Calculated properties

With AM05, we obtain for NaAuP2 in No. 8 a formation energy of -0.25 eV atom⁻¹.

With r2SCAN+rVV10, we obtain for MgCdGe2P4 in I-4 a formation energy of -0.28 eV atom⁻¹.

Calculations on TiFe2B2 in No. 139 with r2SCAN yield a formation energy of -0.51 eV atom⁻¹.

Calculations on TiSiC2 in No. 186 with PBEsol yield a formation energy of -0.10 eV atom⁻¹.

With r2SCAN, we obtain for Y3Zn3Si in No. 44 a formation energy of -0.52 eV atom⁻¹.

With r2SCAN, we obtain for Cu4BeP2 in No. 72 a formation energy of -0.02 eV atom⁻¹.

Calculations on AuCuS in No. 63 with MACE-MPA-0 (machine-learned potential) yield a formation energy of -0.09 eV atom⁻¹.

Calculations on Pb3SnS3Se in No. 160 with r2SCAN yield a formation energy of -0.61 eV atom⁻¹.

With r2SCAN, we obtain for HfTaC2 in No. 123 a formation energy of -0.90 eV atom⁻¹.

Calculations on CuZn4Al in Fmmm with r2SCAN yield a formation energy of -0.01 eV atom⁻¹.

Calculations on Tl3PaSe4 in No. 65 with r2SCAN+rVV10 yield a formation energy of -0.94 eV atom⁻¹.

Calculations on CaZnGa2Al in No. 119 with BLYP yield a formation energy of -0.39 eV atom⁻¹.